compound & space group & method & calculated band gap [eV] \\
\hline
BaIn$_3$Mg$_2$ & Cmcm & r2SCAN & 0.00 \\